Compound, Symmetry, Theory, net magnetic moment μ [μ_B/atom]
nickel phosphide NiP8, No. 12, DFT (r2SCAN), 0.00
cadmium difluoride (CdF2), No. 141, r2SCAN+D4, 0.00
nickel platinum gallium phosphide Ni4PtGaP, No. 123, DFT (r2SCAN), 0.00
sodium titanium oxide Na2TiO3, No. 12, DFT (r2SCAN), 0.00
Ni2O6SbSc, No. 146, r2SCAN+rVV10, 0.00
cation-ordered orthorhombic zinc titanium nitride, -, DFT-PBE, 0.00
tantalum tungsten carbide Ta4WC5, No. 87, DFT-PBE, 0.00
cerium cobalt silicide CeCo2Si2, No. 139, DFT (r2SCAN), 0.08
FGaO, No. 92, r2SCAN+D4, 0.00
Ca2GeS4, No. 62, r2SCAN+rVV10, 0.00
KMnSb, P4/nmm, r2SCAN+rVV10, 0.00
calcium rhodium zinc hydride CaRhZnH, No. 187, DFT-PBEsol, 0.00
gadolinium nickel silicide GdNiSi3, No. 65, DFT-PBE, 0.00
silver protactinium oxide AgPaO3, No. 167, DFT (r2SCAN), 0.00
caesium antimony iodide (Cs3Sb2I9), No. 164, DFT-PBE, 0.00
CoCu2O5Si, No. 12, r2SCAN+U, 0.00